[DFT (PBE)] orthorhombic CCdO [I2_12_12_1, orthorhombic]: unit cell volume (12 atoms) = 214.2 Å³